Simulation summary

Compound	Space group	Theory	Result
Mn₅Ge₃B	P6₃/mcm	r2SCAN	NN Mn–B separation 2.12 Å; Mn–Mn nearest-neighbor distance 2.48 Å; NN Mn–Ge separation 2.52 Å
TaV2Sb	P42/mmc	r2SCAN	V–V nearest-neighbor distance 2.43 Å; Ta–Ta nearest-neighbor distance 2.59 Å; NN V–Sb separation 2.81 Å
PdIrTe₃	Cmc2₁	r2SCAN	NN Ir–Te separation 2.65 Å; NN Pd–Te separation 2.69 Å
Rb₄HgF₇	C2/m	r2SCAN	NN Hg–F separation 2.07 Å; NN Rb–F separation 2.70 Å